crystal  space group  system  method  remark  calculated band-gap energy [eV]
C18H12CuIN6S2  P-1, #2  -  HSE06  -  2.0
Ag10 Au1 Pt1  Fmmm, #69  +3% biaxial strain parallel to (100)  LDA  -  0.0
Ta3Ru2  C2/m  -  r2SCAN  -  0.0
Pb2 S1 Sb2 Te4  P-3m1, #164  -  HSE06+D3  -  0.4
Cd4 O8 Si1 Sn1  P2/m, #10  -  PBEsol  -  0.7
Dy1 O8 Pm1 V2  I-4m2, #119  -  r2SCAN  4f levels left out  3.4
Ni3SnN  Pm-3m  +3% biaxial strain in the (111) plane, other dimensions held  HSE06  -  0.0
Ag2 Ca1 Mg2 Sn2  R-3m, #166  -  HSE06  -  0.0